Calculated properties

Compound & Space group & Method & Result \\
\hline
Na6H4IBr & C2/m & optB88-vdW & unit cell volume 481.5 Å³; number of formula units Z 2 \\
Co2IrO4 & C2/m & r2SCAN+U & unit cell volume (14 atoms) 157.6 Å³; volume per atom 11.26 Å³ \\
In2SnO2 & P-3 & r2SCAN+rVV10 & unit cell volume (Z = 15) 1312 Å³; volume per atom 17.49 Å³ \\
Ni6SiB2 & Immm & r²SCAN & unit cell volume 336.6 Å³; number of formula units Z 4 \\
GaSI & Pca21 & HSE06+D3 & unit cell volume (Z = 4) 349.3 Å³; volume per atom 29.11 Å³ \\
Pd2AlI & I4/mmm & rev-vdW-DF2 & unit cell volume (16 atoms) 340.0 Å³; volume per atom 21.25 Å³ \\
ScReC2 & P63/mmc & r²SCAN & unit cell volume 85.60 Å³; number of atoms in the cell 8 \\
TaMn3Ge2C2 & P3m1 & GGA-PBEsol & unit cell volume (8 atoms) 92.16 Å³ \\